Within r2SCAN+rVV10, monoclinic Gd(OH)₂Cl·H₂O (space group C2/m) is found to have a unit cell volume of 400.0 Å³ and a number of formula units Z of 4.
Within Stillinger-Weber (force field), rhombohedral ordered Hg₀.₂Cd₀.₈S₀.₂Se₀.₈ (space group R3m) is found to have a unit cell volume (hexagonal axes, 30 atoms) of 815.5 Å³.
tetragonal intermetallic Zr₂TaNb₆Pb (space group P4/mmm) was studied in r2SCAN meta-GGA, where its unit cell volume (10 atoms) equals 195.4 Å³.
Within mBEEF, hexagonal intermetallic U₂ReAl₃ (space group P6₃/mmc) (remark: doubtful) is found to have a unit cell volume (Z = 2) of 210.6 Å³.
tetragonal ordered Mg₀.₅Zn₀.₅O (space group P4/mmm) was studied in r2SCAN meta-GGA, where its unit cell volume (4 atoms) equals 38.09 Å³.
Within PET-OMat-S (machine-learned potential), Cu4MoSO10 (space group Cm) is found to have a unit cell volume (32 atoms) of 424.3 Å³.
cubic Zn₄SeS₃ (space group P-43m) was studied in SCAN, where its unit cell volume equals 160.8 Å³, its number of formula units Z equals 1 and its volume per atom equals 20.10 Å³.
Within SevenNet-0 (machine-learned potential), orthorhombic Cu₄ZnCdAl₂Te₈ (space group Amm2) is found to have a unit cell volume of 917.5 Å³ and a number of formula units Z of 2.